TaNb₅Te₄ (P4/mmm, #123), wavelength: 633, thickness: 10 by r2SCAN+rVV10 => lowest plasma energy E_p over electric-field directions 1.36 eV, intermediate principal plasma energy normalized to the largest 1, R(633 nm) 49 %, −ε′/ε″ (633 nm) 0.00, L* 74, CIELAB a* 1
Rh₃Pt₄Cu₂ (P3̄m1, #164), wavelength: 633, thickness: 10 by DFT (PBEsol) => lowest plasma energy E_p over electric-field directions 4.13 eV, R(633 nm) 76 %, −ε′/ε″ (633 nm) 0.95, L* 89, CIELAB a* 0.00, b* component in CIE L*a*b* color space 2